DFT results

According to HSE06, BaPb₂(BO₃)₂ (P3̄) has a computed energy band gap of 4.3 eV.
At the r²SCAN+rVV10 level, CeBr₄ (cerium tetrabromide) (P2/c) shows a dNN(Ce–Br) of 2.65 angstrom.
According to r2SCAN, a substitutionally disordered alloy of Mo₀.₂₅Al₀.₇₅P (F4̄3m) has a ΔHf of -0.4 eV per atom.
According to r2SCAN, PdTi3S6 (R-3) has a shear modulus G of 36.7 GPa, a tensile modulus of 93.8 GPa, a lateral contraction ratio ν of 0.28, a ρ of 4.06 g cm⁻³, a bulk modulus of elasticity of 68.7 GPa and an elastic anisotropy (universal index) of 1.3.